Compound  Space group  Functional  Remark  v_l [km/s]  Minimal lattice thermal conductivity (k_min) [W/m·K]
YSc₂Au₄Zn intermetallic  No. 166  r2SCAN meta-GGA  metallic, and in good metals electrons carry most of the heat  3.34  0.47